Computed values

Formula & Symmetry & Method & Remark & Result \\
\hline
InAl5N6 & P31m & PET-OMAD-S+D3(BJ) (machine-learned potential) & - & unit cell volume 131.9 Å³; number of formula units Z 1 \\
strontium hydride bromide & P4/nmm & r²SCAN & - & volume of the conventional unit cell 130.9 Å³; number of atoms in the cell 6; volume per atom 21.81 Å³ \\
Sc2H2IBr3 & P3m1 & r2SCAN+D3(BJ) & - & conventional cell volume (8 atoms) 163.0 Å³ \\
smithsonite (zinc carbonate) & R-3c & PET-MAD-S 1.6 (machine-learned potential) & - & unit cell volume (hexagonal axes, Z = 6) 280.2 Å³ \\
Ga2Ta3 & P4/mbm & GGA-PBEsol & - & cell volume (10 atoms) 162.0 Å³; volume per atom 16.20 Å³ \\
Zn2Hf5O11F2 & P1 & HSE & - & volume of the conventional unit cell 227.0 Å³; number of formula units Z 1 \\
Ag4Cu5O10 & C2/m & r²SCAN & - & volume of the conventional unit cell 456.0 Å³; number of atoms in the cell 38; volume per atom 12.00 Å³ \\
K4CdP2 & R-3m & GGA-PBEsol & - & unit-cell volume (hexagonal axes, Z = 3) 737.4 Å³; volume per atom 35.12 Å³ \\
PtIn6 & P4/mmm & r²SCAN & - & unit cell volume (Z = 1) 171.4 Å³ \\
TaPd5 & P2/m & HSE & - & cell volume V 90.83 Å³; number of formula units Z 1; volume per atom 15.14 Å³ \\
Eu3HgO & Pm-3m & r2SCAN+rVV10 & - & cell volume (5 atoms) 122.5 Å³ \\
WReCo2 & Amm2 & r²SCAN & - & unit cell volume 212.0 Å³; number of formula units Z 4; volume per atom 13.25 Å³ \\
TmNiIn3Al & I4mm & GGA-PBE & - & cell volume 508.3 Å³; number of formula units Z 4 \\
Li2LaBiTe4 & P2/m & PET-OMAD-S (machine-learned potential) & - & unit cell volume (8 atoms) 233.6 Å³ \\
Nb4CuGa & I422 & r2SCAN-L & - & volume of the unit cell 199.5 Å³; number of atoms in the cell 12 \\
magnesium indium selenide & I-4 & r2SCAN+rVV10 & - & cell volume V 394.0 Å³; number of formula units Z 2 \\
Zr3Rh2Cu & Cmmm & r²SCAN & - & cell volume V 210.4 Å³; number of atoms in the cell 12; volume per atom 17.53 Å³ \\
AgSbSe2S & Cmc2_1 & GGA-PBEsol & - & unit cell volume 461.9 Å³; number of atoms in the cell 20 \\
half-Heusler MnPtSn & F-43m & GGA-PBE & - & cell volume 239.4 Å³; number of atoms in the cell 12; volume per atom 19.95 Å³ \\
MgTi4Ir5 & P4/mmm & r²SCAN & - & cell volume (10 atoms) 149.2 Å³; volume per atom 14.92 Å³ \\
YScGe2 & Amm2 & AM05 & - & conventional cell volume (8 atoms) 163.7 Å³; volume per atom 20.46 Å³ \\
Eu3Sb4S9 & Pnma & revPBE & it relaxed far from the starting structure & cell volume 1695 Å³; number of atoms in the cell 64 \\
DyNiSi2 & Cmcm & GGA-PBEsol & not the ground state & volume of the unit cell 252.8 Å³; number of formula units Z 4 \\
RuIrO5 & P42/mnm & r2SCAN+rVV10 & - & cell volume V 310.2 Å³; number of atoms in the cell 28; volume per atom 11.08 Å³ \\